DFT results

## TmNiGa (Pnma)
DFT-r2SCAN results
unit cell volume (Z = 4): 204.5 Å³
volume per atom: 17.04 Å³

## MgRu2Si (Fm-3m)
DFT-r2SCAN results
volume of the unit cell: 210.6 Å³
number of formula units Z: 4

## B31 MnP
DFT-r2SCAN results
unit cell volume (Z = 4): 98.72 Å³

## Nb6NiAu (Pm-3)
SG4 results
cell volume (8 atoms): 133.1 Å³

## RhSn4 (C2/m)
DFT-r2SCAN results
unit cell volume: 489.6 Å³
number of formula units Z: 4

## DyRu2Zn20 (Fd-3m)
DFT-r2SCAN results
unit cell volume: 2775 Å³
number of formula units Z: 8

## MgAl2S4 (Pnma)
DFT-r2SCAN results
cell volume: 537.9 Å³
number of formula units Z: 4
volume per atom: 19.21 Å³

## La3Ag3Ga6Al2In (F222)
DFT-PBEsol results
unit cell volume: 1218 Å³
number of atoms in the cell: 60

## ZrSnO4 (C2/c)
DFT-PBEsol results
unit cell volume: 273.8 Å³
number of formula units Z: 4
volume per atom: 11.41 Å³

## La2Hf2O7 (Cmc21)
SevenNet-l3i5 (machine-learned potential) results
cell volume (44 atoms): 651.7 Å³

## Pd3Cu2 (C2/m)
PET-OMat-S (machine-learned potential) results
unit cell volume (Z = 2): 140.6 Å³

## Cm5Re2O12 (C2/m)
DFT-r2SCAN results
unit cell volume (38 atoms): 537.7 Å³

## MgFeSn4 (I422)
DFT-PBEsol results
volume of the conventional unit cell: 252.2 Å³
number of formula units Z: 2

## AlB2-type MgB2
r2SCAN+D3 results
volume of the unit cell (Z = 1): 28.20 Å³

## YCu2ScTe2Se2 (R3m)
DFT-HSE06 results
unit cell volume (hexagonal axes, 24 atoms): 605.5 Å³
volume per atom: 25.23 Å³

## RuOsGe3 (Pnc2)
r2SCAN+rVV10 results
volume of the conventional unit cell: 606.4 Å³
number of atoms in the cell: 40

## PtGa4 (P4/mmm)
DFT-r2SCAN results
unit-cell volume (5 atoms): 95.55 Å³

## KMn2F6 (Ima2)
r2SCAN+U results
volume of the conventional unit cell: 590.8 Å³
number of formula units Z: 4

## ReTeS (F-43m)
r2SCAN+rVV10 results
unit cell volume (48 atoms): 1025 Å³

## Y4In3GaAl8 (I4/mmm)
MACE-MPA-0 (machine-learned potential) results
unit cell volume: 666.4 Å³
number of formula units Z: 2

## SrSc2HfO6 (P-3m1)
DFT-r2SCAN results
volume of the conventional unit cell: 135.7 Å³
number of atoms in the cell: 10
volume per atom: 13.57 Å³

## Ca2Fe6AlTi6TaO24 (R-3)
r2SCAN+U results
unit cell volume (hexagonal axes, 120 atoms): 1253 Å³

## Ta3SnC4 (Pm)
DFT-r2SCAN results
unit cell volume (Z = 1): 110.9 Å³
volume per atom: 13.87 Å³

## CaY14HfON15 (P4/mmm)
r2SCAN+D4 results
unit cell volume (32 atoms): 457.3 Å³
volume per atom: 14.29 Å³